DFT results

r2SCAN+rVV10 run on K2PrCl5 (Pnma) finished: principal component of the electric field gradient at the potassium site = 0.87 ×10²¹ V/m², quadrupole asymmetry parameter for potassium = 0.94, absolute value of the nuclear quadrupole coupling constant of potassium = 1.28 MHz, frequency of the uppermost K NQR line = 0.725 MHz
r2SCAN run on LuOsB4 (Pbam, #55) finished: principal component of the electric field gradient at the lutetium site = 8.50 ×10²¹ V/m², quadrupole asymmetry parameter for lutetium = 0.41, absolute value of the nuclear quadrupole coupling constant of lutetium = 717 MHz, frequency of the uppermost Lu NQR line = 151 MHz
r2SCAN run on LiZrPt (Cmcm, #63) finished: principal component of the electric field gradient at the lithium site = 0.21 ×10²¹ V/m², quadrupole asymmetry parameter for lithium = 0.87, absolute value of the nuclear quadrupole coupling constant of lithium = 0.207 MHz, frequency of the uppermost Li NQR line = 0.116 MHz, principal component of the electric field gradient at the zirconium site = 4.32 ×10²¹ V/m², quadrupole asymmetry parameter for zirconium = 0.78
r2SCAN run on ScAg2 (Cmcm, #63) finished: principal component of the electric field gradient at the scandium site = 0.73 ×10²¹ V/m², quadrupole asymmetry parameter for scandium = 0.46, absolute value of the nuclear quadrupole coupling constant of scandium = 3.89 MHz, frequency of the uppermost Sc NQR line = 0.816 MHz
r2SCAN run on MgRuSb (Pnma, #62) finished: principal component of the electric field gradient at the magnesium site = -1.97 ×10²¹ V/m², quadrupole asymmetry parameter for magnesium = 0.19, absolute value of the nuclear quadrupole coupling constant of magnesium = 9.48 MHz, frequency of the uppermost Mg NQR line = 2.82 MHz, principal component of the electric field gradient at the ruthenium site = -3.01 ×10²¹ V/m², quadrupole asymmetry parameter for ruthenium = 0.65
r2SCAN run on Ni5Rh2Pd2 (P-1, #2) finished: principal component of the electric field gradient at the rhodium site = 0.55 ×10²¹ V/m², quadrupole asymmetry parameter for rhodium = 0.76, principal component of the electric field gradient at the palladium site = 0.68 ×10²¹ V/m², quadrupole asymmetry parameter for palladium = 0.37, absolute value of the nuclear quadrupole coupling constant of palladium = 10.9 MHz, frequency of the uppermost Pd NQR line = 3.18 MHz
r2SCAN run on Ca2PuTiN4 (P2/m, #10) finished: principal component of the electric field gradient at the titanium site = -4.06 ×10²¹ V/m², quadrupole asymmetry parameter for titanium = 0.35, absolute value of the nuclear quadrupole coupling constant of titanium = 24.3 MHz, frequency of the uppermost Ti NQR line = 5.14 MHz
r2SCAN run on V2FeNi (P4/mmm, #123) finished: principal component of the electric field gradient at the vanadium site = -0.20 ×10²¹ V/m², quadrupole asymmetry parameter for vanadium = 0.00, absolute value of the nuclear quadrupole coupling constant of vanadium = 0.247 MHz, frequency of the uppermost V NQR line = 0.053 MHz, principal component of the electric field gradient at the iron site = 0.41 ×10²¹ V/m², quadrupole asymmetry parameter for iron = 0.00
r2SCAN+rVV10 run on KCdSbSe3 (P2_1/m, #11) finished: principal component of the electric field gradient at the antimony site = -15.6 ×10²¹ V/m², quadrupole asymmetry parameter for antimony = 0.01, absolute value of the nuclear quadrupole coupling constant of antimony = 204 MHz, frequency of the uppermost Sb NQR line = 61.3 MHz
r2SCAN+rVV10 run on PdTiSe2 (P2_1/c, #14) finished: principal component of the electric field gradient at the titanium site = -3.64 ×10²¹ V/m², quadrupole asymmetry parameter for titanium = 0.90, absolute value of the nuclear quadrupole coupling constant of titanium = 21.8 MHz, frequency of the uppermost Ti NQR line = 4.26 MHz
r2SCAN run on Ca3IrZn (P2_1/c, #14) finished: principal component of the electric field gradient at the zinc site = -6.41 ×10²¹ V/m², quadrupole asymmetry parameter for zinc = 0.24, absolute value of the nuclear quadrupole coupling constant of zinc = 18.9 MHz, frequency of the uppermost Zn NQR line = 5.61 MHz
r2SCAN run on LaNi2 (C2/m, #12) finished: principal component of the electric field gradient at the lanthanum site = 10.3 ×10²¹ V/m², quadrupole asymmetry parameter for lanthanum = 0.76, absolute value of the nuclear quadrupole coupling constant of lanthanum = 51.4 MHz, frequency of the uppermost La NQR line = 10.3 MHz
r2SCAN run on LaRuP (P2_13, #198) finished: principal component of the electric field gradient at the lanthanum site = 0.41 ×10²¹ V/m², quadrupole asymmetry parameter for lanthanum = 0.00, absolute value of the nuclear quadrupole coupling constant of lanthanum = 2.06 MHz, frequency of the uppermost La NQR line = 0.441 MHz, principal component of the electric field gradient at the ruthenium site = 10.7 ×10²¹ V/m², quadrupole asymmetry parameter for ruthenium = 0.00
r2SCAN run on Sc6Zn2CN (Fm-3m) finished: principal component of the electric field gradient at the nitrogen site = 0.00 ×10²¹ V/m²
r2SCAN run on Y2FeCo3 (P6_3/mmc, #194) finished: principal component of the electric field gradient at the yttrium site = 1.64 ×10²¹ V/m², quadrupole asymmetry parameter for yttrium = 0.00, principal component of the electric field gradient at the iron site = -3.67 ×10²¹ V/m², quadrupole asymmetry parameter for iron = 0.00, principal component of the electric field gradient at the cobalt site = 0.76 ×10²¹ V/m², quadrupole asymmetry parameter for cobalt = 0.96
r2SCAN run on RbCdZrF7 (Cmcm, #63) finished: principal component of the electric field gradient at the rubidium site = -4.32 ×10²¹ V/m², quadrupole asymmetry parameter for rubidium = 0.62, absolute value of the nuclear quadrupole coupling constant of rubidium = 14.0 MHz, frequency of the uppermost Rb NQR line = 7.41 MHz, principal component of the electric field gradient at the cadmium site = -4.27 ×10²¹ V/m², quadrupole asymmetry parameter for cadmium = 0.97
r2SCAN+rVV10 run on AsP3 (Pm, #6) finished: principal component of the electric field gradient at the arsenic site = -13.9 ×10²¹ V/m², quadrupole asymmetry parameter for arsenic = 0.21, absolute value of the nuclear quadrupole coupling constant of arsenic = 105 MHz, frequency of the uppermost As NQR line = 52.7 MHz
r2SCAN run on VCrPt6 (P-6m2, #187) finished: principal component of the electric field gradient at the vanadium site = -0.72 ×10²¹ V/m², quadrupole asymmetry parameter for vanadium = 0.00, absolute value of the nuclear quadrupole coupling constant of vanadium = 0.903 MHz, frequency of the uppermost V NQR line = 0.193 MHz, principal component of the electric field gradient at the chromium site = -0.85 ×10²¹ V/m², quadrupole asymmetry parameter for chromium = 0.00
r2SCAN run on BaCaGa4O8 (P-31m, #162) finished: principal component of the electric field gradient at the barium site = -1.61 ×10²¹ V/m², quadrupole asymmetry parameter for barium = 0.00, absolute value of the nuclear quadrupole coupling constant of barium = 9.21 MHz, frequency of the uppermost Ba NQR line = 4.61 MHz, principal component of the electric field gradient at the calcium site = -2.25 ×10²¹ V/m², quadrupole asymmetry parameter for calcium = 0.00
r2SCAN+rVV10 run on C4H10O2SSn (Pnma, #62) finished: principal component of the electric field gradient at the tin site = -39.7 ×10²¹ V/m², quadrupole asymmetry parameter for tin = 0.84, principal component of the electric field gradient at the sulfur site = -17.6 ×10²¹ V/m², quadrupole asymmetry parameter for sulfur = 0.79, absolute value of the nuclear quadrupole coupling constant of sulfur = 29.6 MHz, frequency of the uppermost S NQR line = 16.3 MHz
r2SCAN run on NaBaAlS3 (Pnma) finished: principal component of the electric field gradient at the barium site = -6.93 ×10²¹ V/m², quadrupole asymmetry parameter for barium = 0.98, absolute value of the nuclear quadrupole coupling constant of barium = 39.5 MHz, frequency of the uppermost Ba NQR line = 22.7 MHz
r2SCAN run on Hf3Pd (P4/mmm, #123) finished: principal component of the electric field gradient at the palladium site = -4.66 ×10²¹ V/m², quadrupole asymmetry parameter for palladium = 0.00, absolute value of the nuclear quadrupole coupling constant of palladium = 74.4 MHz, frequency of the uppermost Pd NQR line = 22.3 MHz
r2SCAN run on Ni2RhInB (P4/mmm) finished: principal component of the electric field gradient at the indium site = 6.08 ×10²¹ V/m², quadrupole asymmetry parameter for indium = 0.00, absolute value of the nuclear quadrupole coupling constant of indium = 113 MHz, frequency of the uppermost In NQR line = 18.9 MHz, principal component of the electric field gradient at the boron site = -0.10 ×10²¹ V/m², quadrupole asymmetry parameter for boron = 0.00
r2SCAN run on SrBiNbO6 (P-31c) finished: principal component of the electric field gradient at the strontium site = -0.28 ×10²¹ V/m², quadrupole asymmetry parameter for strontium = 0.00, absolute value of the nuclear quadrupole coupling constant of strontium = 2.05 MHz, frequency of the uppermost Sr NQR line = 0.342 MHz, principal component of the electric field gradient at the bismuth site = 6.97 ×10²¹ V/m², quadrupole asymmetry parameter for bismuth = 0.00
r2SCAN run on Zr2PdZn16 (R3m) finished: principal component of the electric field gradient at the palladium site = -1.64 ×10²¹ V/m², quadrupole asymmetry parameter for palladium = 0.00, absolute value of the nuclear quadrupole coupling constant of palladium = 26.2 MHz, frequency of the uppermost Pd NQR line = 7.85 MHz
r2SCAN+U run on CuCo2(AsO4)2 (P-1, #2) finished: principal component of the electric field gradient at the copper site = -11.0 ×10²¹ V/m², quadrupole asymmetry parameter for copper = 0.09, absolute value of the nuclear quadrupole coupling constant of copper = 58.4 MHz, frequency of the uppermost Cu NQR line = 29.2 MHz, principal component of the electric field gradient at the cobalt site = -6.60 ×10²¹ V/m², quadrupole asymmetry parameter for cobalt = 0.35
r2SCAN run on BaNb2V2O11 (R-3m, #166) finished: principal component of the electric field gradient at the barium site = -15.9 ×10²¹ V/m², quadrupole asymmetry parameter for barium = 0.00, absolute value of the nuclear quadrupole coupling constant of barium = 90.9 MHz, frequency of the uppermost Ba NQR line = 45.5 MHz, principal component of the electric field gradient at the niobium site = -1.37 ×10²¹ V/m², quadrupole asymmetry parameter for niobium = 0.00
r2SCAN run on CaCeF6 (Fm-3m, #225) finished: principal component of the electric field gradient at the calcium site = 0.00 ×10²¹ V/m², principal component of the electric field gradient at the cerium site = 0.00 ×10²¹ V/m², principal component of the electric field gradient at the fluorine site = 3.94 ×10²¹ V/m², quadrupole asymmetry parameter for fluorine = 0.00
r2SCAN+rVV10 run on Cd4AsTe2I (I-42m, #121) finished: principal component of the electric field gradient at the cadmium site = 14.5 ×10²¹ V/m², quadrupole asymmetry parameter for cadmium = 0.80, principal component of the electric field gradient at the arsenic site = 0.89 ×10²¹ V/m², quadrupole asymmetry parameter for arsenic = 0.00, absolute value of the nuclear quadrupole coupling constant of arsenic = 6.72 MHz, frequency of the uppermost As NQR line = 3.36 MHz
r2SCAN run on SrAgScS3 (P21/m) finished: principal component of the electric field gradient at the silver site = 6.01 ×10²¹ V/m², quadrupole asymmetry parameter for silver = 0.05, principal component of the electric field gradient at the strontium site = 1.84 ×10²¹ V/m², quadrupole asymmetry parameter for strontium = 0.09, absolute value of the nuclear quadrupole coupling constant of strontium = 13.6 MHz, frequency of the uppermost Sr NQR line = 2.26 MHz
r2SCAN run on SrCuAsSe3 (P2_1/m, #11) finished: principal component of the electric field gradient at the strontium site = -3.13 ×10²¹ V/m², quadrupole asymmetry parameter for strontium = 0.93, absolute value of the nuclear quadrupole coupling constant of strontium = 23.1 MHz, frequency of the uppermost Sr NQR line = 3.56 MHz, principal component of the electric field gradient at the copper site = 2.13 ×10²¹ V/m², quadrupole asymmetry parameter for copper = 0.18
r2SCAN run on Y10Ge3Sb3 (P-62m, #189) finished: principal component of the electric field gradient at the germanium site = 6.45 ×10²¹ V/m², quadrupole asymmetry parameter for germanium = 0.15, absolute value of the nuclear quadrupole coupling constant of germanium = 30.6 MHz, frequency of the uppermost Ge NQR line = 5.09 MHz, principal component of the electric field gradient at the antimony site = 9.11 ×10²¹ V/m², quadrupole asymmetry parameter for antimony = 0.22